Computed values

Calculations on a boron-site vacancy in δ-bismuth triborate (site 4a at 0.0 0.82 0.08, in the growth that favours it most) with r²SCAN with HSE06 band edges (remark: further charges may be stable) yield a formation energy in the -3 charge state with the Fermi level at the valence band maximum of 9.36 eV.
With r²SCAN with HSE06 band edges, we obtain for sulfur on the tellurium site in CdCu2GeS3Te in Cm (in the growth that favours it most) (remark: Its formation energy is below zero at every Fermi level, so either the crystal takes up this defect in bulk, or a competing phase that would limit it isn't listed) a formation energy in the 0 charge state with the Fermi level at the valence band maximum of -0.15 eV and a formation energy in the -1 charge state with the Fermi level at the valence band maximum of 1.55 eV.
Calculations on a thulium substitutional on cadmium in AgCd2GaSe4 in I-42m (in the growth that favours it most) with r²SCAN+rVV10 with HSE06 band edges yield a formation energy in the +1 charge state with the Fermi level at the valence band maximum of 0.34 eV and a formation energy in the 0 charge state with the Fermi level at the valence band maximum of 1.77 eV.
Calculations on gallium on the zinc site in Ga2GeN4Zn in I-42m (in equilibrium with the phases into which the crystal would decompose) with r²SCAN with HSE06 band edges yield a formation energy in the +1 charge state with the Fermi level at the valence band maximum of -1.76 eV and a formation energy in the 0 charge state with the Fermi level at the valence band maximum of 1.21 eV.
With r²SCAN with HSE06 band edges, we obtain for a beryllium-site vacancy in BeMgP4Si2 in I-4 (in the growth that favours it most) a formation energy in the +4 charge state with the Fermi level at the valence band maximum of 1.06 eV, a formation energy in the +3 charge state with the Fermi level at the valence band maximum of 0.93 eV, a formation energy in the +2 charge state with the Fermi level at the valence band maximum of 0.91 eV, a formation energy in the +1 charge state with the Fermi level at the valence band maximum of 1.54 eV, a formation energy in the -1 charge state with the Fermi level at the valence band maximum of 2.82 eV and a formation energy in the -2 charge state with the Fermi level at the valence band maximum of 3.97 eV.
With r²SCAN with HSE06 band edges, we obtain for a phosphorus substitutional on silicon in wurtzite-stannite Cu2HgSe4Si (in the growth that favours it most) a formation energy in the +1 charge state with the Fermi level at the valence band maximum of 0.54 eV, a formation energy in the 0 charge state with the Fermi level at the valence band maximum of 1.57 eV and a formation energy in the -1 charge state with the Fermi level at the valence band maximum of 2.77 eV.
With r²SCAN with HSE06 band edges, we obtain for zinc on the silver site in Ag2F8Zn3 in C2/m (in the growth that favours it most) a formation energy in the -1 charge state with the Fermi level at the valence band maximum of 6.28 eV.
Calculations on an iron substitutional on vanadium in β-vanadium pentoxide (site 2e at 0.2 0.25 0.4, in equilibrium with the phases into which the crystal would decompose) with r²SCAN+rVV10 with HSE06 band edges (remark: further charges may be stable) yield a formation energy in the +1 charge state with the Fermi level at the valence band maximum of 1.47 eV, a formation energy in the 0 charge state with the Fermi level at the valence band maximum of 2.23 eV, a formation energy in the -1 charge state with the Fermi level at the valence band maximum of 4.02 eV, a formation energy in the -2 charge state with the Fermi level at the valence band maximum of 6.71 eV and a formation energy in the -3 charge state with the Fermi level at the valence band maximum of 9.88 eV.
With r²SCAN+rVV10 with HSE06 band edges, we obtain for arsenic on the indium site in As4Ca3In2 in Pnnm (in the growth that favours it most) (remark: further charges may be stable) a formation energy in the +2 charge state with the Fermi level at the valence band maximum of 1.20 eV, a formation energy in the +1 charge state with the Fermi level at the valence band maximum of 1.04 eV, a formation energy in the 0 charge state with the Fermi level at the valence band maximum of 1.09 eV, a formation energy in the -1 charge state with the Fermi level at the valence band maximum of 2.03 eV and a formation energy in the -2 charge state with the Fermi level at the valence band maximum of 2.81 eV.
Calculations on interstitial O in BaMgO2 in Cmcm (in the growth that favours it most) with r²SCAN with HSE06 band edges (remark: further charges may be stable) yield a formation energy in the 0 charge state with the Fermi level at the valence band maximum of 1.40 eV, a formation energy in the -1 charge state with the Fermi level at the valence band maximum of 4.14 eV and a formation energy in the -2 charge state with the Fermi level at the valence band maximum of 7.48 eV.
Calculations on zinc on the calcium site in Ca2N2Zn in I4/mmm (in the growth that favours it most) with r²SCAN with HSE06 band edges yield a formation energy in the +2 charge state with the Fermi level at the valence band maximum of 2.89 eV, a formation energy in the 0 charge state with the Fermi level at the valence band maximum of 2.05 eV and a formation energy in the -2 charge state with the Fermi level at the valence band maximum of 5.96 eV.
With r²SCAN+rVV10 with HSE06 band edges, we obtain for hydrogen in an interstitial position in Al4GaSb5 in Imm2 (in the growth that favours it most) a formation energy in the +1 charge state with the Fermi level at the valence band maximum of 1.39 eV, a formation energy in the 0 charge state with the Fermi level at the valence band maximum of 2.32 eV and a formation energy in the -1 charge state with the Fermi level at the valence band maximum of 2.49 eV.
Calculations on Ni on Zn's site in AgZn3GaS5 in P1 (site 1a at 0.01 0.79 0.41, in the growth that favours it most) with r²SCAN with HSE06 band edges (remark: further charges may be stable) yield a formation energy in the +2 charge state with the Fermi level at the valence band maximum of 0.69 eV, a formation energy in the +1 charge state with the Fermi level at the valence band maximum of 0.06 eV, a formation energy in the 0 charge state with the Fermi level at the valence band maximum of 0.37 eV, a formation energy in the -1 charge state with the Fermi level at the valence band maximum of 2.29 eV and a formation energy in the -2 charge state with the Fermi level at the valence band maximum of 5.50 eV.
With r²SCAN+rVV10 with HSE06 band edges, we obtain for tellurium on the selenium site in CaSeSrTe in R3m (in the growth that favours it most) a formation energy in the 0 charge state with the Fermi level at the valence band maximum of -0.03 eV.
Calculations on a fluorine substitutional on oxygen in Al2O7Si2 in C2/m (site 2c at 0 0 0.5, in the growth that favours it most) with r²SCAN with HSE06 band edges (remark: further charges may be stable; The perfect crystal gains by a distortion that a defect or a carrier set off in another calculation, so it is probably unstable at 0 K, and these numbers are for the undistorted form) yield a formation energy in the +1 charge state with the Fermi level at the valence band maximum of -3.41 eV and a formation energy in the -1 charge state with the Fermi level at the valence band maximum of 7.12 eV.
Calculations on a vanadium substitutional on indium in AgIn2SbTe2 in Cmc21 (in the growth that favours it most) with r²SCAN+rVV10 with HSE06 band edges (remark: further charges may be stable) yield a formation energy in the 0 charge state with the Fermi level at the valence band maximum of 0.97 eV, a formation energy in the -1 charge state with the Fermi level at the valence band maximum of 1.48 eV and a formation energy in the -2 charge state with the Fermi level at the valence band maximum of 2.58 eV.
Calculations on a fluorine substitutional on oxygen in BaO12Sn4Zn3 in Im-3 (in the growth that favours it most) with r²SCAN with HSE06 band edges yield a formation energy in the +1 charge state with the Fermi level at the valence band maximum of -2.04 eV and a formation energy in the 0 charge state with the Fermi level at the valence band maximum of 0.91 eV.
With r²SCAN with HSE06 band edges, we obtain for Pt vacancy in pyrite-type PtP2 in Pa-3 (in the growth that favours it most) (remark: further charges may be stable) a formation energy in the -3 charge state with the Fermi level at the valence band maximum of 7.24 eV and a formation energy in the -4 charge state with the Fermi level at the valence band maximum of 8.60 eV.
Calculations on nickel in an interstitial position in molybdenite (molybdenum disulfide) in P63/mmc (in the growth that favours it most) with r²SCAN+rVV10 with HSE06 band edges (remark: further charges may be stable) yield a formation energy in the +2 charge state with the Fermi level at the valence band maximum of 0.58 eV, a formation energy in the +1 charge state with the Fermi level at the valence band maximum of 0.17 eV and a formation energy in the 0 charge state with the Fermi level at the valence band maximum of 0.34 eV.
Calculations on a tellurium interstitial in GeMgTe2 in R-3m (in the growth that favours it most) with r²SCAN+rVV10 with HSE06 band edges (remark: further charges may be stable) yield a formation energy in the 0 charge state with the Fermi level at the valence band maximum of 2.03 eV and a formation energy in the -2 charge state with the Fermi level at the valence band maximum of 3.74 eV.
Calculations on a zirconium substitutional on bismuth in Bi2O6S in C2/c (in the growth that favours it most) with r²SCAN with HSE06 band edges (remark: further charges may be stable) yield a formation energy in the +1 charge state with the Fermi level at the valence band maximum of -1.55 eV and a formation energy in the -1 charge state with the Fermi level at the valence band maximum of 5.38 eV.
Calculations on a bromine substitutional on selenium in La10Se19 in P42/n (site 2a at 0.25 0.25 0.25, in the growth that favours it most) with r²SCAN+rVV10 with HSE06 band edges yield a formation energy in the +1 charge state with the Fermi level at the valence band maximum of -0.38 eV and a formation energy in the 0 charge state with the Fermi level at the valence band maximum of 0.66 eV.
With r²SCAN with HSE06 band edges, we obtain for a hydrogen interstitial in beta-yttrium borohydride (in equilibrium with the phases into which the crystal would decompose) (remark: further charges may be stable) a formation energy in the +1 charge state with the Fermi level at the valence band maximum of -1.84 eV, a formation energy in the 0 charge state with the Fermi level at the valence band maximum of 2.77 eV and a formation energy in the -1 charge state with the Fermi level at the valence band maximum of 7.30 eV.
Calculations on N on S's site in Mg4Te3S in Pmn21 (in the growth that favours it most) with r²SCAN+rVV10 with HSE06 band edges (remark: further charges may be stable) yield a formation energy in the 0 charge state with the Fermi level at the valence band maximum of 1.61 eV and a formation energy in the -1 charge state with the Fermi level at the valence band maximum of 2.38 eV.
Calculations on Cl on O's site in TiGeO4 in Cmmm (site 4h at 0.2 0 0.5, in the growth that favours it most) with r²SCAN with HSE06 band edges (remark: further charges may be stable) yield a formation energy in the 0 charge state with the Fermi level at the valence band maximum of 3.17 eV.
Calculations on a nitrogen substitutional on sulfur in Ag2LiPS4 in I-42m (in the growth that favours it most) with r²SCAN with HSE06 band edges (remark: further charges may be stable) yield a formation energy in the -1 charge state with the Fermi level at the valence band maximum of 3.29 eV.
With r²SCAN with HSE06 band edges, we obtain for carbon in an interstitial position in tetragonal hafnium oxide (in the growth that favours it most) a formation energy in the +4 charge state with the Fermi level at the valence band maximum of -8.27 eV, a formation energy in the +3 charge state with the Fermi level at the valence band maximum of -3.86 eV, a formation energy in the +1 charge state with the Fermi level at the valence band maximum of 2.85 eV and a formation energy in the 0 charge state with the Fermi level at the valence band maximum of 6.87 eV.
Calculations on Li on Mg's site in AgMg2InSe4 in I-42m (in the growth that favours it most) with r²SCAN+rVV10 with HSE06 band edges (remark: further charges may be stable) yield a formation energy in the +1 charge state with the Fermi level at the valence band maximum of 1.47 eV, a formation energy in the 0 charge state with the Fermi level at the valence band maximum of 1.02 eV and a formation energy in the -1 charge state with the Fermi level at the valence band maximum of 1.51 eV.
With r²SCAN with HSE06 band edges, we obtain for C on O's site in Ti3O3N2 in Cm (site 2a at 0.11 0 0.18, in equilibrium with the phases into which the crystal would decompose) (remark: further charges may be stable) a formation energy in the +4 charge state with the Fermi level at the valence band maximum of -5.18 eV and a formation energy in the -2 charge state with the Fermi level at the valence band maximum of 7.47 eV.
Calculations on a nitrogen substitutional on phosphorus in wurtzite gallium phosphide (in the growth that favours it most) with r²SCAN with HSE06 band edges yield a formation energy in the 0 charge state with the Fermi level at the valence band maximum of 1.29 eV, a formation energy in the -1 charge state with the Fermi level at the valence band maximum of 3.52 eV and a formation energy in the -2 charge state with the Fermi level at the valence band maximum of 6.08 eV.
Calculations on a platinum-site vacancy in Ba2O6PtZr in Fm-3m (in the growth that favours it most) with r²SCAN with HSE06 band edges (remark: further charges may be stable) yield a formation energy in the +2 charge state with the Fermi level at the valence band maximum of 6.20 eV, a formation energy in the 0 charge state with the Fermi level at the valence band maximum of 6.46 eV, a formation energy in the -1 charge state with the Fermi level at the valence band maximum of 7.59 eV, a formation energy in the -2 charge state with the Fermi level at the valence band maximum of 9.03 eV, a formation energy in the -3 charge state with the Fermi level at the valence band maximum of 9.15 eV and a formation energy in the -4 charge state with the Fermi level at the valence band maximum of 10.12 eV.
Calculations on Bi vacancy in tetragonal BiOCl in P4/nmm (in the growth that favours it most) with r²SCAN+rVV10 with HSE06 band edges (remark: further charges may be stable) yield a formation energy in the +1 charge state with the Fermi level at the valence band maximum of 3.54 eV, a formation energy in the 0 charge state with the Fermi level at the valence band maximum of 5.09 eV, a formation energy in the -1 charge state with the Fermi level at the valence band maximum of 6.09 eV and a formation energy in the -3 charge state with the Fermi level at the valence band maximum of 7.90 eV.